Computed values

Mg4P6N12Te (I-43m, #217); first-order quasi-harmonic phonons in HSE06 (with r2SCAN's k-mesh correction); average linear thermal expansion coefficient at room temperature (HSE06) 2.4 ppm/°C; HSE06 mean CLTE, 300 K to 1000 K 3.9 ppm/°C; Grüneisen γ (300 K, HSE06) 0.59; (∂P/∂T)_V at room temperature (HSE06) 1.10 MPa/K; Reuss bound on the bulk modulus at room temperature calculated with the HSE06 hybrid functional 151.8 GPa; specific heat at constant pressure at room temperature calculated with HSE06 338 J/(mol K)
inverse spinel magnesium orthostannate (Mg2SnO4) (Imma, #74); first-order quasi-harmonic phonons in HSE06 (with r2SCAN's k-mesh correction); average linear thermal expansion coefficient at room temperature (HSE06) 7.0 ppm/°C; HSE06 mean CLTE, 300 K to 1000 K 8.8 ppm/°C; Grüneisen γ (300 K, HSE06) 1.13; (∂P/∂T)_V at room temperature (HSE06) 2.99 MPa/K; Reuss bound on the bulk modulus at room temperature calculated with the HSE06 hybrid functional 140.7 GPa; specific heat at constant pressure at room temperature calculated with HSE06 130.9 J/(mol K)